Calculated properties

With DFT (r2SCAN), we obtain for NbMnB4 [#191] a real part of the dielectric function at 633 nm of -0.93 and an imaginary part of the dielectric function at 633 nm of 20. Calculations on ZrRhAg2 [#139] with DFT (r2SCAN) yield a real part of the dielectric function at 633 nm of 20 and an imaginary part of the dielectric function at 633 nm of 21. Calculations on Nb2MoMn [#225] with DFT (r2SCAN) yield a real part of the dielectric function at 633 nm of 8.5 and an imaginary part of the dielectric function at 633 nm of 28. With DFT (r2SCAN), we obtain for LaIrCuAl5 [Imm2] a real part of the dielectric function at 633 nm of -0.32 and an imaginary part of the dielectric function at 633 nm of 25. Calculations on RbCr3F9 [#191] with r²SCAN+U yield a real part of the dielectric function at 633 nm of 1.1 and an imaginary part of the dielectric function at 633 nm of 0.12. Calculations on LaPd2PtGe [#107] with DFT (r2SCAN) yield a real part of the dielectric function at 633 nm of -0.80 and an imaginary part of the dielectric function at 633 nm of 18. With DFT (r2SCAN), we obtain for MgTiPtGa [F-43m] a real part of the dielectric function at 633 nm of 0.56 and an imaginary part of the dielectric function at 633 nm of 16. With DFT (r2SCAN), we obtain for TmCu4Al8 [#139] a real part of the dielectric function at 633 nm of -4.3 and an imaginary part of the dielectric function at 633 nm of 34. Calculations on Sc3Pt4Al [P4/mmm] with DFT (r2SCAN) yield a real part of the dielectric function at 633 nm of -6.2 and an imaginary part of the dielectric function at 633 nm of 9.0. With DFT (r2SCAN), we obtain for Pt2Cu5Ge [#55] a real part of the dielectric function at 633 nm of -9.1 and an imaginary part of the dielectric function at 633 nm of 16. Calculations on La2WMoC3 [Cm] with DFT (r2SCAN) yield a real part of the dielectric function at 633 nm of -0.59 and an imaginary part of the dielectric function at 633 nm of 14. With DFT (r2SCAN), we obtain for Ca7SnGe2N2 [#65] a real part of the dielectric function at 633 nm of 6.6 and an imaginary part of the dielectric function at 633 nm of 11. With DFT (r2SCAN), we obtain for TiCo3Ir2Al2 [#115] a real part of the dielectric function at 633 nm of 11 and an imaginary part of the dielectric function at 633 nm of 30. Calculations on Sc5CS5 [#12] with DFT (r2SCAN) yield a real part of the dielectric function at 633 nm of 9.2 and an imaginary part of the dielectric function at 633 nm of 2.9. With DFT (r2SCAN), we obtain for ScIn2Sn [P4/mmm] a real part of the dielectric function at 633 nm of -14 and an imaginary part of the dielectric function at 633 nm of 27. Calculations on Zr5Ge3P [#193] with DFT (r2SCAN) yield a real part of the dielectric function at 633 nm of 8.0 and an imaginary part of the dielectric function at 633 nm of 22. Calculations on Au3TiTe4 [#215] with r²SCAN+rVV10 yield a real part of the dielectric function at 633 nm of 6.1 and an imaginary part of the dielectric function at 633 nm of 17. Calculations on YOsB2 [Pnma] with DFT (r2SCAN) yield a real part of the dielectric function at 633 nm of 8.5 and an imaginary part of the dielectric function at 633 nm of 19. Calculations on Pt2Cu [#63] with DFT (r2SCAN) yield a real part of the dielectric function at 633 nm of -20 and an imaginary part of the dielectric function at 633 nm of 27. With DFT (r2SCAN), we obtain for YNi2 [Fd-3m] a real part of the dielectric function at 633 nm of -6.9 and an imaginary part of the dielectric function at 633 nm of 29. With DFT (r2SCAN), we obtain for Ni2AuAl [#123] a real part of the dielectric function at 633 nm of -8.9 and an imaginary part of the dielectric function at 633 nm of 22. Calculations on MgIrGa3 [P21/m] with DFT (r2SCAN) yield a real part of the dielectric function at 633 nm of -2.9 and an imaginary part of the dielectric function at 633 nm of 23. With DFT (r2SCAN), we obtain for SrPd4Pt [#65] a real part of the dielectric function at 633 nm of -8.7 and an imaginary part of the dielectric function at 633 nm of 18. Calculations on Ca2Pt3ZnSi4 [P-4m2] with DFT (r2SCAN) yield a real part of the dielectric function at 633 nm of -9.0 and an imaginary part of the dielectric function at 633 nm of 13. Calculations on Co2Pd2O7 [#227] with r²SCAN+U yield a real part of the dielectric function at 633 nm of 6.0 and an imaginary part of the dielectric function at 633 nm of 4.0. Calculations on Hf2ZrPt [#123] with DFT (r2SCAN) yield a real part of the dielectric function at 633 nm of -11 and an imaginary part of the dielectric function at 633 nm of 26. With DFT (r2SCAN), we obtain for La6CoRuIn2 [#225] a real part of the dielectric function at 633 nm of -2.5 and an imaginary part of the dielectric function at 633 nm of 16. With DFT (r2SCAN), we obtain for LaIn8 [#139] a real part of the dielectric function at 633 nm of -35 and an imaginary part of the dielectric function at 633 nm of 28. With r²SCAN+rVV10, we obtain for Sr3Y3MgS8 [#166] a real part of the dielectric function at 633 nm of 3.6 and an imaginary part of the dielectric function at 633 nm of 0.29. Calculations on SrLa2Mg9 [#166] with DFT (r2SCAN) yield a real part of the dielectric function at 633 nm of -14 and an imaginary part of the dielectric function at 633 nm of 16. Calculations on TiV3N4 [#221] with DFT (r2SCAN) yield a real part of the dielectric function at 633 nm of -6.1 and an imaginary part of the dielectric function at 633 nm of 23. With DFT (r2SCAN), we obtain for Er3Os [Pnma] a real part of the dielectric function at 633 nm of 3.8 and an imaginary part of the dielectric function at 633 nm of 21.